We ran r2SCAN on hexagonal lanthanum oxysulfide (space group P-3m1, no. 164) and found that its volume of the conventional unit cell (5 atoms) is 99.35 Å³. We ran optB88-vdW on LaTaNbAu2 (space group I-4m2) and found that its unit cell volume (10 atoms) is 220.9 Å³. We ran r2SCAN on FeRu$_{2}$LaO$_{6}$ (space group R3, no. 146) and found that its unit cell volume (hexagonal axes) is 349.2 Å³, its number of formula units Z is 3 and its volume per atom is 11.64 Å³. When Ba2UMnS5O (space group I4mm) is calculated with PBEsol, the conventional cell volume (Z = 2) is 445.7 Å³ and the volume per atom is 22.29 Å³. We ran HSE06+D3 on C12H12N2Po2 (space group P-1) and found that its conventional cell volume is 335.4 Å³ and its number of atoms in the cell is 28. We ran PET-OMat-S (machine-learned potential) on Au3Y3SeS5 (space group R3) and found that its cell volume (hexagonal axes, 36 atoms) is 905.6 Å³ and its volume per atom is 25.16 Å³. When MnCo$_{4}$Li$_{3}$O$_{8}$ (space group P-1, no. 2) is calculated with r2SCAN, the cell volume V is 140.2 Å³ and the number of formula units Z is 1. When YGaN$_{2}$ (space group P-6m2, no. 187) is calculated with PBE, the cell volume is 59.82 Å³ and the number of formula units Z is 1. We ran GFN1-xTB (tight binding) on AlGa$_{4}$InAs$_{6}$ (space group P3m1, no. 156) and found that its unit cell volume is 286.3 Å³ and its number of formula units Z is 1. When RuCo5Ni (space group Cm) is calculated with PBE, the unit cell volume is 159.2 Å³ and the number of formula units Z is 2. When silver aluminate (AgAlO$_{2}$) (space group I-42d, no. 122) is calculated with PBEsol, the unit cell volume (16 atoms) is 200.5 Å³. We ran r2SCAN on Sn$_{3}$Pt$_{2}$Cs (space group P-3m1, no. 164) and found that its unit cell volume is 168.5 Å³ and its number of atoms in the cell is 6. When Zr2Co11 (space group R-3m) is calculated with PBE, the conventional cell volume (hexagonal axes, Z = 3) is 496.9 Å³ and the volume per atom is 12.74 Å³. When tetrataenite (FeNi) is calculated with MACE-MPA-0 (machine-learned potential), the conventional cell volume is 22.77 Å³, the number of formula units Z is 1 and the volume per atom is 11.38 Å³. We ran PET-OMAD-S+D3(BJ) (machine-learned potential) on AgNa$_{2}$As (space group Cmcm, no. 63) and found that its unit-cell volume is 332.3 Å³ and its number of atoms in the cell is 16. We ran SevenNet-l3i5 (machine-learned potential) on Zn$_{2}$HgMgSe$_{3}$S (space group Cm, no. 8) and found that its volume of the conventional unit cell is 404.4 Å³ and its number of formula units Z is 2. When Ti$_{4}$KAsO$_{2}$Te$_{2}$ (space group P4/mmm, no. 123) is calculated with r2SCAN, the unit cell volume is 196.5 Å³ and the number of formula units Z is 1. We ran SCAN on PdPtGeSi (space group Pm, no. 6) and found that its cell volume is 122.3 Å³ and its number of formula units Z is 2. When NbTi$_{3}$C$_{3}$ (space group Cmcm, no. 63) is calculated with PBEsol, the volume of the conventional unit cell is 319.4 Å³, the number of formula units Z is 4 and the volume per atom is 11.41 Å³. We ran PBE+D3(BJ) on alpha-magnesium hydride and found that its unit cell volume (Z = 2) is 59.13 Å³ and its volume per atom is 9.855 Å³. When Au2Cu3Al5 (space group C2/m) is calculated with PBE, the unit cell volume is 311.2 Å³, the number of formula units Z is 2 and the volume per atom is 15.56 Å³. When hafnium oxide (HfO$_{2}$) (space group C2/m, no. 12) is calculated with r2SCAN, the unit-cell volume (30 atoms) is 517.8 Å³ and the volume per atom is 17.26 Å³. When GaK$_{3}$O$_{3}$ (space group C2/m, no. 12) is calculated with r²SCAN+rVV10, the conventional cell volume is 485.5 Å³ and the number of formula units Z is 4. When zinc-blende gallium nitride is calculated with rSCAN, the cell volume is 93.51 Å³ and the number of atoms in the cell is 8. We ran r2SCAN on ZnCd$_{4}$Te$_{5}$ (space group R3m, no. 160) and found that its volume of the conventional unit cell (hexagonal axes) is 1015 Å³ and its number of formula units Z is 3. We ran rVV10 on ordered Ti$_{0.5}$Zr$_{0.5}$Se$_{1.5}$Te$_{0.5}$ (space group P3m1, no. 156) and found that its conventional cell volume is 152.7 Å³ and its number of atoms in the cell is 6. When ScCaS$_{2}$ (space group R-3m, no. 166) is calculated with rev-vdW-DF2, the volume of the unit cell (hexagonal axes, 12 atoms) is 236.9 Å³. We ran r2SCAN on Ti$_{2}$Ru (space group I4/mmm, no. 139) and found that its volume of the unit cell is 91.03 Å³ and its number of formula units Z is 2. When Co2IrSi3 (space group P4/mmm) is calculated with r2SCAN, the unit cell volume (Z = 1) is 67.70 Å³. We ran r²SCAN+rVV10 on SrAg2ZrCl8 (space group P-1) and found that its volume of the conventional unit cell (12 atoms) is 312.8 Å³ and its volume per atom is 26.07 Å³. When Ru$_{2}$V (space group Immm, no. 71) is calculated with PBEsol, the unit cell volume (Z = 2) is 79.78 Å³. When monoclinic tridymite (silica) (space group Cc, no. 9) is calculated with r2SCAN, the unit cell volume (144 atoms) is 2130 Å³ and the volume per atom is 14.79 Å³.